Within r2SCAN+rVV10, Cl1 I3 Ru1 (space group Cmcm) is found to have a volume of the conventional unit cell (20 atoms) of 624.6 Å³.
Within SevenNet-l3i5 (machine-learned potential), 4H-zinc(II) selenide (space group P63mc) is found to have a volume of the conventional unit cell of 189.5 Å³ and a number of atoms in the cell of 8.
Pd4InGaAl2 (space group P21) was studied in r²SCAN, where its volume of the conventional unit cell equals 245.8 Å³ and its number of atoms in the cell equals 16.
Within PBEsol, Sc2 Te4 Ti1 (space group Cmmm) is found to have a volume of the conventional unit cell of 369.4 Å³, a number of atoms in the cell of 14 and a volume per atom of 26.39 Å³.
Within PET-OMat-S (machine-learned potential), Ba2CaTeO6 (space group Fm-3m) is found to have a volume of the conventional unit cell of 615.7 Å³ and a number of atoms in the cell of 40.
Within r²SCAN, KCaI3 (space group R3c) is found to have a volume of the conventional unit cell (hexagonal axes, Z = 6) of 1323 Å³.
C1 N1 Nb1 Ti1 (space group R3m) was studied in PBE, where its volume of the conventional unit cell (hexagonal axes) equals 125.9 Å³ and its number of atoms in the cell equals 12.
Within r²SCAN, Ga1 Ni1 Pt2 (space group Pmmn) is found to have a volume of the conventional unit cell of 110.6 Å³ and a number of formula units Z of 2.
Within PBEsol, Ga1 N4 Sr2 V1 (space group P4mm) is found to have a volume of the conventional unit cell of 109.8 Å³ and a number of formula units Z of 1.
Cl6 Mg1 Na1 Sb1 (space group P312) was studied in r²SCAN, where its volume of the conventional unit cell equals 232.0 Å³ and its number of formula units Z equals 1.
Within HSEsol, NaLuSe2 (space group R-3m) is found to have a volume of the conventional unit cell (hexagonal axes) of 289.4 Å³ and a number of formula units Z of 3.
Within r2SCAN+D3(BJ), C32H16O6 (space group P21/c) is found to have a volume of the conventional unit cell (Z = 2) of 1077 Å³.
Mg3(BO3)(OH)3 (space group P63/m) was studied in r2SCAN+rVV10, where its volume of the conventional unit cell equals 219.7 Å³ and its number of formula units Z equals 2.
Within PBE, Ge8 La3 U1 (space group P-4m2) is found to have a volume of the conventional unit cell (Z = 1) of 282.8 Å³.
Ni3Cu3Al2 (space group R-3m) was studied in MACE-MPA-0 (machine-learned potential), where its volume of the conventional unit cell (hexagonal axes) equals 286.1 Å³ and its number of formula units Z equals 3.
Ba3 Hf1 O9 Sn2 (space group P-3m1) was studied in r²SCAN, where its volume of the conventional unit cell equals 213.7 Å³, its number of atoms in the cell equals 15 and its volume per atom equals 14.25 Å³.